According to r2SCAN, BiAuO3 (Pbcm) (at 300 K) has a frequency at which the normalised accumulated lattice thermal conductivity reaches 50% of 45 cm-1 and a frequency at which the normalised accumulated lattice thermal conductivity reaches 90% of 273 cm-1.

According to HSE06, ZnBi2O6 (No. 136) has a theoretical smallest direct gap of 0.60 eV. Experimentally, ZnBi2O6 (P42/mnm) has a band gap of 1.8 eV (approximate, n-type conducting).

According to r2SCAN shifted to the HSE06 gap + SOC, Mo2BiAgO8 (No. 119) has an index of refraction at 589 nm for light polarized perpendicular to the c-axis of 2.20 and a refractive index along the c axis at 589 nm of 2.38.

At the r2SCAN level, the Rh5TiMg2B2 (100) surface (No. 127) (top layer Rh, then Mg) shows a work function Φ of 4.14 eV.